When Pd$_{3}$MgB (P4/mbm, #127) is calculated with r²SCAN, the magnitude of C$_{Q}$(B) is 0.220 MHz and the highest B NQR frequency is 0.110 MHz. We ran r²SCAN+U on Fe$_{6}$MnBa$_{7}$F$_{34}$ (C2/m, #12) and found that its second-order elastic constant C$_{44}$ is 23.0 GPa, its second-order elastic constant C$_{55}$ is 21.3 GPa, its second-order elastic constant C$_{66}$ is 32.9 GPa, its second-order elastic constant C$_{15}$ is 2.2 GPa, its second-order elastic constant C$_{25}$ is -0.3 GPa and its second-order elastic constant C$_{35}$ is -1.4 GPa. When Sn$_{2}$Ge$_{6}$Se$_{7}$Te (Pm, #6) is calculated with HSE06, the calculated largest E$_{g}$ near the Fermi energy is 1.196 eV and the calculated E$_{gap}$ (HOMO-LUMO) is 1.196 eV. We ran r²SCAN on Zr$_{2}$HfB$_{6}$ (P6/mmm, #191) and found that its real dielectric function ε$_{1}$(633 nm) is 3.0 and its imaginary part of the relative permittivity at 633 nm is 22. When BaSc$_{2}$P$_{4}$O$_{14}$ (P$\bar{1}$, #2) (temperature: 300 K) is calculated with r²SCAN, the κ$_{L}$ ∥ a (within one 100 nm grain) is 2.2 W/m·K, the b-axis lattice thermal conductivity of a single 100 nm grain is 1.9 W/m·K and the lattice thermal conductivity κ$_{L}$ of an individual 100 nm crystallite along the c axis is 1.8 W/m·K. We ran r²SCAN on Zr$_{2}$Pu$_{2}$O$_{7}$ (Fd$\bar{3}$m, #227) and found that its formation energy from the elements is -3.65 eV atom⁻¹. When hexagonal Ga3 Ge1 Pt1 Rh1 Sc3 (No. 174) is calculated with r²SCAN, the maximum ρλ over the transport axes is 31.8 ×10⁻¹⁶ Ω m². We ran rVV10 on C$_{16}$H$_{15}$ (P$\bar{1}$, #2) (remark: doubtful) and found that its hole effective mass (harmonic mean over directions) is 1.877 mₑ. We ran r²SCAN+rVV10 with HSE06 band edges on the rhombohedral germanium telluride (11$\bar{2}$0)/monoclinic arsenic triselenide (010) heterointerface and found that its valence band offset E$_{v}$(film) − E$_{v}$(substrate) is 1.13 eV and its conduction band offset E$_{c}$(film) − E$_{c}$(substrate) is -0.13 eV. We ran r²SCAN+rVV10 on C8H2Cl2N2O2 (Pnma) and found that its formation energy from the elements is -0.13 eV atom⁻¹. When Ca$_{5}$SrSe$_{6}$ (C2/m, #12) is calculated with r²SCAN (remark: without LO-TO splitting), the highest optical phonon frequency at Γ is 245 1/cm. We ran r²SCAN on Ta$_{2}$BaO$_{6}$ (P4/mmm, #123) and found that its mean net atomic charge of Ba from Bader analysis is 1.58 e, its mean net atomic charge of Ta from Bader analysis is 3.05 e and its mean net atomic charge of O from Bader analysis is -1.28 e. We ran r²SCAN with HSE06's shift on non-crystalline Se-Ge-S (30 at.% Ge and 17 at.% S, balance Se) (remark: a learned potential made the glass) and found that its refractive index n at λ = 1550 nm is 2.393. When Ca4BiO3 (P63/mmc) is calculated with rev-vdW-DF2, the density is 4.99 g/cm³, the E$_{hull}$ (compound itself excluded from the hull) is 139 meV atom⁻¹ and the density of states at the Fermi energy is 0.18 per eV per atom. When AgCuB$_{2}$S$_{2}$Se$_{2}$ (C2, #5) is calculated with r²SCAN, the hole effective mass (harmonic mean over directions) is 0.811 mₑ, the highest phonon frequency at q = 0 for the cell used in the calculation is 640.6 1/cm and the mixing enthalpy with respect to I212121 CuBSSe and I212121 AgBSSe is 31.50 meV atom⁻¹. We ran r²SCAN on Mg2Au9 (C2/m) and found that its formation energy from the elements is -0.30 eV atom⁻¹.